Simulation summary

cubic SrO (100) with a cubic Ir (100) overlayer by r2SCAN+rVV10 (remark: this method failed a lab check: work of separation) -> ideal work of separation 1.17 J m-2
PdCu3Au3 [#148] by DFT-r2SCAN -> unscreened plasma frequency 6.83 eV, Fermi-surface rms average of v_F 9.32 ×10⁵ m/s, bulk resistivity × electron mean free path 10.2 ×10⁻¹⁶ Ω m², ω_p,min 6.77 eV, maximum plasma energy ħω_p 6.94 eV, ρλ along the most favorable axis 9.85 ×10⁻¹⁶ Ω m²
EuMgPd [Pnma] by DFT-r2SCAN -> K_0 53 GPa
Bi2Cu2ZrO4S2 [#139] by DFT-r2SCAN -> convex hull distance ΔE_hull 40 meV per atom, E_coh 4.75 eV per atom, D_calc 7.94 g/cm³, formation energy with SOC -1.455 eV per atom
Ba2GaNbO6 [Fm-3m] by DFT-HSE06 -> theoretical bandgap energy 4.8 eV
Ti5Mo4Fe [#123] by SevenNet-l3i5 (machine-learned potential) -> K_0 205 GPa
Ti6Nb3Fe2Co [#65] by DFT-r2SCAN (remark: doubtful) -> E_form -0.1 eV per atom
KAgC2 [#123] by optB86b-vdW -> minimum optical phonon frequency ω_min at the Γ point (imaginary modes negative) 63.96 1/cm
MgSiAsP [#24] by DFT-r2SCAN (remark: signs depend on the cell's orientation) -> r63^ion -0.40 pm/V, r41^ion -0.31 pm/V, r52^ion -0.38 pm/V
α-MoB2 [#191] by rMS-RPBEl -> DOS within ~0.4 eV of E_F 0.480 states/eV per atom
HgGeS [P3m1], holes by HSE06 + spin-orbit coupling -> peak τ-scaled power factor σS²/τ at 300 K 45 ×10¹⁰ W/(m K² s), peak τ-scaled power factor σS²/τ at 600 K 100 ×10¹⁰ W/(m K² s), peak τ-scaled power factor σS²/τ at 900 K 160 ×10¹⁰ W/(m K² s)
CrPt8 [#139] by DFT-r2SCAN -> fractional change in magnetic moment per fractional change in volume 2.05, hydrostatic bulk modulus 256 GPa
TaSn2 [#70] by DFT-r2SCAN -> E_form 0.0 eV per atom
La2Se5 [#63] by r2SCAN+rVV10 -> width of the hyperbolic frequency range 2.13 eV, mean imaginary dielectric constant ε₂ due to interband transitions at wavelengths of 800 to 2500 nm 3.9
Ni6Sb [R-3m] by DFT-r2SCAN -> L* value 79, CIE a* 0.00, CIE 1976 b* coordinate 3, C* value in CIELAB color space 3
Mo2Rh9Zn [#123] by DFT-r2SCAN -> Mo 4d orbital occupancy per atom 5.0, Mo 4d-band center vs. E_F (occupied states) -3.42 eV, Rh 4d orbital occupancy per atom 8.2, Rh 4d-band center vs. E_F (occupied states) -3.05 eV, Zn 3d orbital occupancy per atom 10, Zn 3d-band center vs. E_F (occupied states) -7.01 eV